{"formula": "HfNbCr4 intermetallic", "sg": "F-43m", "xc": "PBEsol+DMFT", "Sommerfeld coefficient γ [mJ/(mol K²)]": 10.494}
{"formula": "CeHBr", "sg": "R-3m", "xc": "r2SCAN+rVV10", "energy above the hull (EAH) [meV/atom]": 0.0, "atomization energy per atom [eV per atom]": 4.09, "DOS(E_F) [per eV per atom]": 0.30, "γ_band [mJ/(mol K²)]": 2.10, "density ρ [g/cm³]": 5.23}
{"formula": "Cr3Co5 intermetallic", "sg": "Cmmm", "xc": "PBEsol+DMFT", "Sommerfeld coefficient γ [mJ/(mol K²)]": 49.104}
{"formula": "CrPd14Cu intermetallic", "sg": "P4/mmm", "xc": "r2SCAN meta-GGA", "energy above the hull (EAH) [meV/atom]": 5, "atomization energy per atom [eV per atom]": 4.10, "DOS(E_F) [per eV per atom]": 1.34, "γ_band [mJ/(mol K²)]": 50.7, "density ρ [g/cm³]": 11.35}